Simulation summary

| Compound | Symmetry | Functional | Remark | Highest longitudinal-optic (LO) polar mode frequency [1/cm] |
|---|---|---|---|---|
| KBaAsO4 | Pnma | DFT (r2SCAN) | has imaginary modes | 871 |
| V₂Fe₃Ge₂ | R3m, rhombohedral | DFT (r2SCAN) | - | 398 |
| AgFe(SO₄)₂ | C2/m, monoclinic | r2SCAN+U and HSE06 | - | 1277 |
| beta-NiB₄O₇ | - | r2SCAN+U and HSE06 | - | 1340 |